At the r2SCAN level, the LaZn5 (0001) surface (P6/mmm, hexagonal) (outermost layer LaZn2, subsurface 3 Zn and, on the other side, outermost layer 3 Zn, subsurface LaZn2) shows a mean E_surf of 1.21 J/m² and a mean direction-averaged surface stress (tensile positive) of 2.2 N/m. At the r2SCAN+rVV10 level, TlAg2InTe4 (I-4, tetragonal) shows a volume per atom of 34.0 Å3/atom. According to CHGNet 0.3.0 (machine-learned potential), Tl3SeO4F (I4/mcm, tetragonal) (-1.2% uniaxial strain along [001]) has an E(ε) − E(0) of 0.134 meV per atom and a uniaxial stress (tension positive) of -0.181 GPa. At the r2SCAN+U shifted to the HSE06 gap level, Mn2Sc2O7 (Fd-3m) shows a n_∞ of 2.46, an ion-clamped dielectric constant of 6.07, a 589 nm refractive index of 2.61, an Abbe number V_d of 12, an energy at which direct absorption first reaches 1 per micrometre of 2.95 eV and a calculated optical absorption onset relative to E_g of 0.06 eV. At the PBEsol level, CsRbHOBr (P1, triclinic) (on the lattice of CsRbHOCl) shows a lowest ω_opt(Γ) (< 0 if imaginary) of 20.37 cm-1, an orientationally averaged electronic relative permittivity ε_r,∞ of 2.759 and a long-wavelength index of refraction (isotropic average) of 1.661. At the r2SCAN level, the Zr6RuO (010) surface (Pmc21, orthorhombic) shows a specific surface energy of 1.86 J/m². According to linear response in r2SCAN, Y4N3 (I-43m) (spin-orbit: if heavy) has a r2SCAN electron-phonon coupling constant λ including any spin-orbit correction of 0.29. At the r2SCAN+rVV10 level, cubic InSb (100) deposited on rhombohedral NaTlO2 (10-14) shows an ideal work of separation of 0.75 J/m², a shortest interfacial contact distance of 2.12 Å and an interface dipole of 0.53 eV.